Simulation summary

iron arsenide in I4/mmm, No. 139 by r2SCAN+rVV10 → formation energy per atom 0.09 eV/atom; vs experiment: FeAs (westerveldite, Pnma): formation enthalpy = -43.51 kJ/mol (298.15 K)